| formula | symmetry | method | result |
|---|---|---|---|
| potassium gallium silicide (KGaSi) | No. 187 | r²SCAN+D4 | volume of the conventional unit cell 80.05 Å³; number of formula units Z 1 |
| ThMn2Al20 | Fd-3m | r2SCAN | unit-cell volume (Z = 8) 3003 Å³; volume per atom 16.32 Å³ |
| GaAl7Cd6Pt2Sr4 | No. 121 | PBEsol | unit-cell volume 891.9 Å³; number of formula units Z 2 |
| chromium manganese phosphide (CrMnP2) | No. 58 | PBEsol | cell volume V 94.43 Å³; number of formula units Z 2; volume per atom 11.80 Å³ |
| La3Ni4Si2 | C2/m | PBEsol | unit cell volume (Z = 2) 341.1 Å³; volume per atom 18.95 Å³ |
| tungsten molybdenum chromium carbide (W2MoCrC4) | No. 8 | WC | cell volume 315.3 Å³; number of atoms in the cell 32; volume per atom 9.854 Å³ |
| BaGa2O4 | Ama2 | MACE-MPA-0 (machine-learned potential) | volume of the conventional unit cell (28 atoms) 463.0 Å³ |
| argentic oxide (AgO) | No. 131 | r2SCAN | unit cell volume (Z = 2) 58.08 Å³; volume per atom 14.52 Å³ |